Calculated properties

Compound	Symmetry	Method	Result
α-Ti	P63/mmc	PET-OMAD-S (machine-learned potential)	cell volume V 33.43 Å³; number of atoms in the cell 2
CdBe₂Ge₂ (cadmium beryllium germanide)	P4/nmm, no. 129	WC	cell volume V (10 atoms) 154.5 Å³; volume per atom 15.45 Å³
Hg1 N5 Si2 Ti2	R3̄m, no. 166	r2SCAN+rVV10	cell volume V (hexagonal axes) 347.4 Å³; number of atoms in the cell 30; volume per atom 11.58 Å³
LiCuZnGa	F-43m	r2SCAN meta-GGA	cell volume V (16 atoms) 207.7 Å³; volume per atom 12.98 Å³